First-principles data

| crystal | space group | functional | remark | result |
|---|---|---|---|---|
| tin triphosphide | R-3m | r2SCAN+rVV10 | - | volume of the conventional unit cell (hexagonal axes) 500.4 Å³; number of atoms in the cell 24 |
| Hf2NiIr | Fm-3m | r2SCAN-L | - | unit cell volume (16 atoms) 268.7 Å³ |
| thortveitite-type scandium pyrosilicate | - | rigid-ion Morse (force field) | - | cell volume (22 atoms) 256.5 Å³ |
| SnBeGe2P4 | I-4 | HSE06 | - | unit cell volume (16 atoms) 328.0 Å³ |
| IrSrO4 | C2/c | PBEsol | - | conventional cell volume 352.2 Å³; number of atoms in the cell 24 |
| hexagonal Laves phase Cr2Ta | - | HSE06 | - | cell volume V 161.9 Å³; number of atoms in the cell 12 |
| CrVO4-type ferric orthophosphate | - | PBEsol | not the ground state | unit-cell volume 258.5 Å³; number of formula units Z 4 |
| AlSc2N3 | P-3m1 | PBEsol | - | conventional cell volume 61.23 Å³; number of atoms in the cell 6; volume per atom 10.21 Å³ |